{"formula": "NaH₃NBr", "sg": "P2₁, No. 4", "xc": "DFT (PBEsol)", "unit cell volume [Å³]": 195.1, "number of formula units Z": 2}
{"formula": "alpha-molybdenum trichloride", "sg": "C2/m, No. 12", "xc": "r2SCAN+rVV10", "unit-cell volume [Å³]": 363.5, "number of formula units Z": 4}
{"formula": "Mg (magnesium)", "sg": "Fm-3m, No. 225", "xc": "DFT (LDA)", "cell volume V [Å³]": 86.76, "number of atoms in the cell": 4}
{"formula": "BaCaZr2O6", "sg": "Amm2", "xc": "DFT (PBE)", "unit cell volume (20 atoms) [Å³]": 294.0}
{"formula": "CBrN", "sg": "P4/nmm", "xc": "HSE06+D3", "unit cell volume (Z = 2) [Å³]": 149.7}
{"formula": "In₂Ga₄Se₃S₃", "sg": "Cm, No. 8", "xc": "r2SCAN+D3(BJ)", "unit-cell volume [Å³]": 590.4, "number of atoms in the cell": 24, "volume per atom [Å³]": 24.60}
{"formula": "GeSi₅", "sg": "Imm2, No. 44", "xc": "MACE-MPA-0 (machine-learned potential)", "unit cell volume [Å³]": 250.6, "number of atoms in the cell": 12}
{"formula": "BaSrMg₂In₂", "sg": "P-3m1, No. 164", "xc": "DFT (r2SCAN)", "conventional cell volume [Å³]": 197.7, "number of formula units Z": 1}